DFT results

When LiK2BiF6 in R-3 is calculated with PET-MAD-S 1.6 (machine-learned potential), the unit cell volume (hexagonal axes, Z = 3) is 463.1 Å³ and the volume per atom is 15.44 Å³.